When ordered AuIn0.5Ga1.5 (space group P-4m2, tetragonal) is calculated with G0W0 from r²SCAN, the G0W0 quasiparticle lifetime of electrons 2 eV above the Fermi level is 14.4 fs, the inelastic mean free path of electrons at 2 eV from one-shot GW is 13.4 nm, the inelastic mean free path of electrons at 5 eV from one-shot GW is 3.4 nm, the inelastic lifetime τ of 2 eV holes in the G0W0 approximation is 9.4 fs and the hot-hole inelastic mean free path λh at 2 eV from one-shot GW is 10.0 nm. When CaHf3S6 (space group C2/m) (start: r²SCAN) is calculated with G0W0 from r²SCAN, the G0W0 quasiparticle lifetime of electrons 2 eV above the Fermi level is 1.8 fs, the inelastic mean free path of electrons at 2 eV from one-shot GW is 1.0 nm and the inelastic mean free path of electrons at 5 eV from one-shot GW is 0.5 nm. We ran G0W0 from r²SCAN on Pb6ThLa (space group P4/mmm, tetragonal) and found that its G0W0 quasiparticle lifetime of electrons 2 eV above the Fermi level is 7.5 fs, its inelastic mean free path of electrons at 2 eV from one-shot GW is 0.8 nm, its inelastic mean free path of electrons at 5 eV from one-shot GW is 0.7 nm, its inelastic lifetime τ of 2 eV holes in the G0W0 approximation is 6.8 fs and its hot-hole inelastic mean free path λh at 2 eV from one-shot GW is 4.4 nm.